orthorhombic Al3GaLiP3S2 (Cmc21)
functional: HSE06, on the structure from r2SCANh, of the electrons alone, at long wavelengths
refractive index from the HSE06 hybrid functional: 2.434
HSE06 birefringence: 0.188

orthorhombic NbKB2O6 (Pmn21)
functional: HSE06, on the structure from PBE0, of the electrons alone, at long wavelengths
refractive index from the HSE06 hybrid functional: 1.711
HSE06 birefringence: 0.044